First-principles data

MACE-MPA-0 (machine-learned potential) predicts that BaSrLaTaO6 (Cm) has a conventional cell volume of 321.7 Å³ and a number of atoms in the cell of 20.
r²SCAN gives Ba2Sn2Te (I4/mmm) a volume of the conventional unit cell of 770.4 Å³, a number of atoms in the cell of 20 and a volume per atom of 38.52 Å³.
r²SCAN predicts that 1T-zirconium diselenide (P-3m1) has a conventional cell volume (3 atoms) of 80.61 Å³.
HSE06+D3(BJ) gives Li2CS3 (P21/m) a volume of the conventional unit cell of 220.8 Å³, a number of atoms in the cell of 12 and a volume per atom of 18.40 Å³.
SevenNet-l3i5 (machine-learned potential) predicts that CsCl-type RhIn has a volume of the conventional unit cell of 34.13 Å³ and a number of atoms in the cell of 2.
LDA predicts that L12 NbZn3 has a unit cell volume (Z = 1) of 55.60 Å³.
r²SCAN gives the potassium mercury fluoride KHgF3 (R-3c) a volume of the unit cell (hexagonal axes, 30 atoms) of 520.8 Å³.
GGA-PBEsol predicts that orthorhombic palladium monosilicide has a volume of the conventional unit cell of 116.5 Å³ and a number of formula units Z of 4.
PET-OMat-S (machine-learned potential) gives intermetallic Sc5HfAg4 (P4/mmm) a cell volume (10 atoms) of 208.5 Å³.
PET-OMat-S (machine-learned potential) predicts that Nb5N6 (P63/mcm) has a cell volume (Z = 2) of 250.6 Å³ and a volume per atom of 11.39 Å³.
r²SCAN predicts that SrPt6Au6 (Immm) has a unit cell volume (26 atoms) of 471.6 Å³.
WC predicts that Ti3Se2O4 (C2) has a conventional cell volume (Z = 2) of 439.4 Å³ and a volume per atom of 24.41 Å³.